Calculated properties

Q: What does r2SCAN+rVV10 give for Ga2GeSb (I-42d)?
A: The mean atomic volume is 25.4 Å³ per atom.

Q: What does r²SCAN give for Y4Nb2Zn3C3 (C2/c)?
A: The Y-4d N(EF) per eV per Y atom is 0.66, the Nb-4d N(EF) per eV per Nb atom is 0.80, the Zn-3d N(EF) per eV per Zn atom is 0.011 and the C-2p N(EF) per eV per C atom is 0.15.

Task: estimate the r²SCAN result for the (010) facet of Sr6Si2O (P2_1/c) (terminated by Sr over Sr and Si, from the bulk band edges).
Answer: VBM depth below vacuum 2.03 eV

Task: estimate the r²SCAN result for Ba5Al3F19 (I4/m).
Answer: average Bader volume of Ba 23.5 Å3, average Bader volume of Al 3.0 Å3 and average Bader volume of F 14.2 Å3

Q: What does r2SCAN+rVV10 give for cesium hexachloroselenate(IV) (Fm-3m)?
A: The highest lattice vibrational frequency is 309 cm⁻¹, the maximum ωLO(Γ) is 309 cm⁻¹, the first moment of the normalized phonon density of states is 134 cm⁻¹, the TD derived from the average phonon frequency is 257 K, the widest phononic band gap is 65 cm⁻¹ and the ZPVE is 25.0 meV per atom.

Q: What does Boltzmann equation in the hybrid HSE06, with Zn's mass set to 195.1 give for ZnPtO3 (R-3) (temperature: 300, mass of: Zn, mass: 195.1)?
A: The average lattice thermal conductivity at 300 K from the Boltzmann transport equation (HSE06, mass of one element changed) is 7.87 W m-1 K-1, the largest eigenvalue of the κl tensor at 300 K (Peierls–Boltzmann equation, HSE06, mass of one species rescaled) is 9.34 W m-1 K-1, the HSE06 Boltzmann-transport lattice thermal conductivity κl along the poorest-conducting direction at 300 K after mass substitution on one element is 4.92 W m-1 K-1, the HSE06 BTE anisotropy factor of κ_lat (max/min over directions) at T = 300 K with the mass of one atomic species changed is 1.90, the average κL without isotope scattering at 300 K (HSE06 BTE, one element's mass modified) is 8.05 W m-1 K-1 and the mean frequency-normalised phonon broadening at 300 K from HSE06 Boltzmann transport with one element's atomic mass artificially changed is 1.11 %.

Task: estimate the r2SCAN+rVV10 result for Ba8PdN2 (C2/m).
Answer: unscreened plasma frequency 1.27 eV, square root of the mean-square Fermi velocity 2.62 ×10⁵ m/s, λ × ρ0 87.6 ×10⁻¹⁶ Ω m², minimum plasma frequency 0.95 eV, largest principal plasma frequency 1.63 eV and ρλ along the most favorable axis 58.7 ×10⁻¹⁶ Ω m²

Task: estimate the r2SCAN+U shifted to the HSE06 gap result for CuCoCrO4 (P4122).
Answer: calculated absorption onset relative to the band gap 0.06 eV, direct absorption onset at α = 10 μm⁻¹ 2.33 eV, direct absorption coefficient at 589 nm 0.00 per μm and theoretical maximum power conversion efficiency of a 0.5 μm thick solar cell from direct absorption 16.9 %